Computed values

Ti5MnSn3 (P6_3/mcm, no. 193)
functional: r²SCAN
field gradient Vzz (Mn): -6.87 ×10²¹ V/m²
field gradient's asymmetry (Mn): 0.03
quadrupole coupling size (Mn): 54.8 MHz
highest NQR line (Mn): 16.4 MHz
field gradient Vzz (Sn): -13.7 ×10²¹ V/m²
field gradient's asymmetry (Sn): 0.37

Ba3Y2Cu2PtO10 (C2/m, no. 12)
functional: r²SCAN
field gradient Vzz (Y): -5.60 ×10²¹ V/m²
field gradient's asymmetry (Y): 0.97
field gradient Vzz (Cu): -6.38 ×10²¹ V/m²
field gradient's asymmetry (Cu): 0.19
quadrupole coupling size (Cu): 33.9 MHz
highest NQR line (Cu): 17.1 MHz

Sb5O7I (P-62c, no. 190)
functional: r2SCAN+rVV10
field gradient Vzz (I): -2.05 ×10²¹ V/m²
field gradient's asymmetry (I): 0.00
quadrupole coupling size (I): 34.1 MHz
highest NQR line (I): 10.2 MHz

Rb4CeY3Te8 (R-3m)
functional: r2SCAN+rVV10
field gradient Vzz (Y): 0.54 ×10²¹ V/m²
field gradient's asymmetry (Y): 0.68

Cs3PO4 (Pnma)
functional: r²SCAN
field gradient Vzz (P): -0.47 ×10²¹ V/m²
field gradient's asymmetry (P): 0.84

SmPd3S4 (Pm-3n, no. 223)
functional: r²SCAN
field gradient Vzz (Sm): 0.00 ×10²¹ V/m²
field gradient Vzz (S): -11.3 ×10²¹ V/m²
field gradient's asymmetry (S): 0.00
quadrupole coupling size (S): 19.0 MHz
highest NQR line (S): 9.51 MHz

Ag2MgCoF6 (P2_1/c, no. 14)
functional: r2SCAN+U
field gradient Vzz (Ag): -2.99 ×10²¹ V/m²
field gradient's asymmetry (Ag): 0.14
field gradient Vzz (Mg): 0.085 ×10²¹ V/m²
field gradient's asymmetry (Mg): 0.53
quadrupole coupling size (Mg): 0.408 MHz
highest NQR line (Mg): 0.117 MHz

CaAl2O(BO3)2 (R32)
functional: r²SCAN
field gradient Vzz (Ca): -3.21 ×10²¹ V/m²
field gradient's asymmetry (Ca): 0.00
quadrupole coupling size (Ca): 3.16 MHz
highest NQR line (Ca): 0.678 MHz
field gradient Vzz (Al): -3.15 ×10²¹ V/m²
field gradient's asymmetry (Al): 0.00